compound & space group & method & remark & result \\
\hline
Ba$_2$O$_6$SnTi & Amm2, #38 & DFT-PBEsol & - & unit cell volume 271.4 Å³; number of atoms in the cell 20 \\
AuCu3-type YSn3 & Pm-3m & WC & - & conventional cell volume (Z = 1) 100.8 Å³; volume per atom 25.19 Å³ \\
HfN$_4$Ti$_2$Zr & Cmmm, #65 & DFT-r2SCAN & - & cell volume V 172.8 Å³; number of formula units Z 2; volume per atom 10.80 Å³ \\
Co$_9$Ta$_2$Ti & P-3m1, #164 & DFT-HSE06 & - & unit cell volume 136.3 Å³; number of formula units Z 1 \\
Ag$_5$Pt$_3$ & Cmmm, #65 & SevenNet-l3i5 (machine-learned potential) & - & cell volume 273.1 Å³; number of formula units Z 2 \\
AsKLi$_2$ & R3m, #160 & PET-OMat-S (machine-learned potential) & - & unit cell volume (hexagonal axes, 12 atoms) 310.5 Å³ \\
U3Si & I4/mmm & MACE-MPA-0 (machine-learned potential) & - & volume of the conventional unit cell 302.7 Å³; number of atoms in the cell 16 \\
Al$_2$Ca$_3$Ge$_3$O$_{12}$ garnet & - & DFT-r2SCAN & - & cell volume (Z = 8) 1779 Å³; volume per atom 11.12 Å³ \\
B20 iron germanide & - & DFT-r2SCAN & - & unit cell volume 105.4 Å³; number of atoms in the cell 8 \\
N$_2$Zn$_2$Zr & P-3m1, #164 & DFT (LDA) & - & unit cell volume 59.56 Å³; number of atoms in the cell 5; volume per atom 11.91 Å³ \\
Co$_2$F$_7$La & P2$_1$2$_1$2$_1$, #19 & r2SCAN+U & - & volume of the conventional unit cell 537.6 Å³; number of atoms in the cell 40 \\
Fe$_2$Mn & Fmmm, #69 & MEAM (force field) & - & volume of the conventional unit cell 142.7 Å³; number of formula units Z 4 \\
In$_2$MoO$_8$Te & Cmmm, #65 & DFT-PBEsol & - & unit-cell volume 301.0 Å³; number of atoms in the cell 24 \\
Ge$_5$La$_4$Pt$_2$Si & Fmm2, #42 & DFT-r2SCAN & - & cell volume (48 atoms) 1108 Å³ \\
wurtzite BP & P63mc & vdW-DF3-opt1 & - & unit cell volume (Z = 2) 46.57 Å³ \\
Mn5TiN4 & P4/mmm & DFT-r2SCAN & - & conventional cell volume (10 atoms) 105.7 Å³ \\
NbO$_4$V & P-42$_1$m, #113 & PET-OMat-S (machine-learned potential) & - & unit cell volume (Z = 2) 139.5 Å³; volume per atom 11.63 Å³ \\
GaIn$_3$N$_4$ & Pm, #6 & PET-OMat-S (machine-learned potential) & - & unit cell volume (8 atoms) 119.5 Å³ \\
In$_2$Mg$_2$PtRu & P4$_2$/nnm, #134 & DFT-r2SCAN & - & volume of the unit cell (Z = 2) 248.4 Å³ \\
VGeBi & I4mm & N12 & - & unit cell volume 112.0 Å³; number of formula units Z 2; volume per atom 18.66 Å³ \\
AlAuI$_4$ & I-4, #82 & PET-OMAD-S+D3(BJ) (machine-learned potential) & - & unit cell volume 401.6 Å³; number of formula units Z 2 \\
Ba$_3$Cu$_2$ & P4/mbm, #127 & DFT-r2SCAN & - & unit cell volume 365.3 Å³; number of atoms in the cell 10 \\
Ga$_3$Rh & P4$_2$/mnm, #136 & MS2 & - & unit cell volume (Z = 4) 273.8 Å³ \\
AgBiGa$_2$Te$_2$ & I-4m2, #119 & DFT (LDA) & - & unit-cell volume 353.2 Å³; number of formula units Z 2 \\
FeMnNi$_2$ & Pmmm, #47 & MACE-MPA-0 (machine-learned potential) & - & cell volume 46.28 Å³; number of atoms in the cell 4 \\
Fe$_2$Ge$_2$Y & I4/mmm, #139 & rMS-RPBEl & doubtful: it relaxed to a cell whose proportions differ from the given one's by over 8% & unit cell volume (10 atoms) 166.3 Å³; volume per atom 16.63 Å³ \\
scandium aluminate & R3c, #161 & MACE-MPA-0 (machine-learned potential) & - & cell volume (hexagonal axes) 300.6 Å³; number of atoms in the cell 30 \\
scandium(III) telluride & Immm, #71 & r2SCAN+rVV10 & - & conventional cell volume (10 atoms) 299.9 Å³; volume per atom 29.99 Å³ \\
Pb$_3$Se$_3$SnTe & Amm2, #38 & WC & - & volume of the conventional unit cell (Z = 2) 475.1 Å³ \\
9R-zinc sulfide & - & DFT-PBEsol & - & cell volume V (hexagonal axes) 346.0 Å³; number of formula units Z 9 \\
MoTaW$_2$ & Pmmm, #47 & PET-MAD-S 1.6 (machine-learned potential) & - & unit-cell volume 65.34 Å³; number of atoms in the cell 4; volume per atom 16.33 Å³ \\
Ag$_2$BaHfS$_3$Se & P1, #1 & rev-vdW-DF2 & - & cell volume V (Z = 1) 205.1 Å³ \\